DFT results

DFT-r2SCAN run on Hf6NiAs2 (space group P-62m) finished: magnetic moment = 0.00 μB/formula unit
DFT-PBEsol run on cementite-type Co3C finished: total magnetic moment per formula unit = 2.79 μ_B
r2SCAN+U run on Li9MnFe6(PO4)8 (space group Pm) (remark: the magnetic order is undecided) finished: total moment μ_tot = 6.00 μB per formula unit
DFT-r2SCAN run on Sc5Si2S3 (space group Cmmm) finished: total magnetic moment = 0.00 μB per formula unit
DFT-r2SCAN run on CaYMnGe2 (calcium yttrium manganese germanide) (space group #63) finished: net moment = 0.00 μB/formula unit
DFT-PBEsol run on CdCoTe2 (cadmium cobalt telluride) (space group #160) (remark: not the ground state) finished: net moment per formula unit = 1.75 μB
PBE+U run on RbCoAlF6 (rubidium cobalt aluminum fluoride) (space group #74) finished: total magnetic moment per formula unit = 0.00 μ_B
r2SCANh run on HfZr2N4 (space group Cmcm) finished: magnetic moment = 0.00 μB/formula unit
DFT-r2SCAN run on MgHfO3 (magnesium hafnium oxide) (space group #148) finished: magnetic moment per formula unit = 0.00 μB
DFT-PBEsol run on Co3AgCu4 (space group Cm) (remark: another spin order may be lower) finished: total spin moment = 4.82 μB/formula unit
DFT-r2SCAN run on NaScSe2 (sodium scandium selenide) (space group #11) finished: net magnetic moment = 0.00 μB per formula unit
HISS run on GdSc2ZnN (gadolinium scandium zinc nitride) (space group #123) (remark: another spin order may be lower) finished: magnetic moment per formula unit = 7.18 μB
MS1 run on CoNi3Se2S2 (space group #35) finished: magnetic moment per formula unit = 1.19 μB
DFT-r2SCAN run on CeCu2SiGe (space group #107) (remark: another spin order may be lower) finished: net magnetic moment = 0.84 μB per formula unit
DFT-r2SCAN run on LaEu2Pd4As4 (space group Pmmm) (remark: the magnetic order is undecided) finished: magnetic moment per formula unit = 13.78 μB
DFT-r2SCAN run on Ti2V2Co intermetallic (space group #139) finished: total spin moment = 0.00 μB/formula unit
DFT-PBE run on LiIrF6 (lithium iridium fluoride) (space group #148) finished: total magnetic moment = 2.0 μB per formula unit
DFT-r2SCAN run on La2Pd3Cd intermetallic (space group #26) finished: magnetic moment = 0.00 μB/formula unit
DFT-r2SCAN run on SrWN3 (strontium tungsten nitride) (space group #1) finished: total magnetic moment = 0.00 μB per formula unit
rev-vdW-DF2 run on CuGeO3 (space group #9) finished: magnetic moment = 0.00 μB per formula unit
r2SCAN+rVV10 run on La4RhTe3 (lanthanum rhodium telluride) (space group #13) (remark: the magnetic order is undecided) finished: total spin moment per formula unit = 0.94 μB
EV93 run on CsCrSe2 (cesium chromium selenide) (space group #166) (remark: other calculations of this phase find no net moment) finished: magnetic moment = 3.0 μB/formula unit
DFT-r2SCAN run on Sr2TeF2 (space group I4/mmm) finished: total spin moment per formula unit = 0.00 μB
r2SCAN+rVV10 run on K2CeYSe4 (potassium cerium yttrium selenide) (space group #10) finished: net moment per formula unit = 1.00 μB
SCAN+rVV10 run on Fe3Co8NiPd (space group Cm) (remark: another spin order may be lower) finished: net moment = 23.70 μB/formula unit
DFT-HSE06 run on CrTaO4 (chromium tantalum oxide) (space group #65) (remark: other calculations of this phase find no net moment) finished: net magnetic moment = 3.0 μB per formula unit
r2SCAN+D4 run on HfSeS (space group #164) finished: total magnetic moment per formula unit = 0.00 μB
DFT-r2SCAN run on Ho2MgGeO6 (space group P21/c) (remark: 4f moments left out) finished: magnetic moment per formula unit = 0.00 μB
DFT-r2SCAN run on BaBe2(BO3)2 (space group #12) finished: total spin moment = 0.00 μB/formula unit
DFT-HSE06 run on CaCeV2O8 (calcium cerium vanadium oxide) (space group #119) finished: total magnetic moment per formula unit = 0.00 μB
DFT-r2SCAN run on Mn2FeCo3Si2 (manganese iron cobalt silicide) (space group #224) finished: magnetic moment per formula unit = 9.00 μB
DFT-PBEsol run on TiMo2Co intermetallic (space group #44) (remark: another spin order may be lower) finished: total magnetic moment = 1.16 μB/formula unit